Simulation summary

compound, space group, method, remark, result
Ga2GeO5, C2/c, DFT-r2SCAN, -, magnetic moment per formula unit 0.00 μB
Mn12W2CrFe, Imm2, DFT-PBEsol, another spin order may be lower, net moment per formula unit 12.66 μB
MnRh, Pm-3m, DFT (LDA), other calculations of this phase find no net moment, total magnetic moment per formula unit 3.93 μB
LaHg2Zn2, I4/mmm, DFT-PBEsol, -, total spin moment 0.00 μB/formula unit
B2 TiCu, Pm-3m, DFT-PBE, -, net moment 0.90 μB/formula unit
Ba2NiZn, R3m, r2SCAN+rVV10, -, total spin moment 0.00 μB per formula unit
LiMn6Ga2Ge4, P6/mmm, DFT-PBE, -, total spin moment 12.95 μB/formula unit
K2Hg, P63/mmc, r2SCAN+rVV10, -, total magnetic moment 0.00 μB per formula unit
CaZn2N2, P63/mmc, DFT-r2SCAN, -, net moment 0.00 μB/formula unit
Ba2GeSe2S2, Ama2, r2SCAN+rVV10, -, magnetic moment per formula unit 0.00 μB
Au5ZnGa, Cmcm, DFT-r2SCAN, -, total magnetic moment 0.00 μB per formula unit
PNH3Cl3, Cm, r2SCAN+D4, -, magnetic moment 0.00 μB/formula unit
BaCaCo5Ge4, Cm, DFT-PBEsol, another spin order may be lower, magnetic moment 0.9 μB/formula unit
Mg2TaN3, C2/c, DFT-r2SCAN, -, total magnetic moment 0.00 μB per formula unit
La2AgGa, P4/mmm, DFT-r2SCAN, -, net moment 0.33 μB/formula unit
CoRu2S6, Pca21, r2SCAN+rVV10, the magnetic order is undecided, total magnetic moment 1.0 μB per formula unit
Cu2CoHfSe4, I-42m, DFT-PBEsol, -, net moment 0.00 μB/formula unit
CsNaMnAs2O6, P21, r2SCAN+U, -, magnetic moment per formula unit 0.00 μB
Ba2SrRuSe6, R-3, SCAN+rVV10, another spin order may be lower, magnetic moment per formula unit 2.78 μB
Fe2Pd4GeSi, P4/mmm, DFT-PBE, not the ground state, total magnetic moment 5.80 μB/formula unit
CaMnSi2O6, C2/c, DFT-PBE, -, magnetic moment per formula unit 0.00 μB
IrZnGa2, P42/mnm, DFT-r2SCAN, -, total spin moment 0.00 μB per formula unit
ReFeNi, P3m1, HLE17, not the ground state, magnetic moment per formula unit 2.79 μB
Tl2HgS2, C2/m, DFT-r2SCAN, -, net magnetic moment 0.00 μB per formula unit